r²SCAN predicts that Ti$_9$O$_2$N$_4$ [P-3c1, #165] has a volume of the unit cell of 333.3 Å³, a number of atoms in the cell of 30 and a volume per atom of 11.11 Å³. GGA-PBE gives In$_3$Ga$_5$N$_8$ [P3m1, #156] a volume of the unit cell of 213.3 Å³ and a number of formula units Z of 1. rigid-ion Morse (force field) gives TiZr$_2$O$_6$ [P-3m1, #164] a volume of the unit cell of 96.19 Å³ and a number of atoms in the cell of 9. LDA gives wurtzite CdS [P63mc] a volume of the unit cell (Z = 2) of 96.25 Å³ and a volume per atom of 24.06 Å³. r²SCAN gives ZnLi$_2$TeSe [R3m, #160] a volume of the unit cell (hexagonal axes, Z = 3) of 344.5 Å³. r²SCAN gives rock-salt YbS (remark: doubtful) a volume of the unit cell (Z = 4) of 171.6 Å³ and a volume per atom of 21.45 Å³. GGA-PBEsol gives hexagonal La$_2$O$_2$S a volume of the unit cell (Z = 1) of 96.25 Å³. GGA-PBEsol predicts that rutile TiO2 [P42/mnm] has a volume of the unit cell of 62.06 Å³ and a number of atoms in the cell of 6.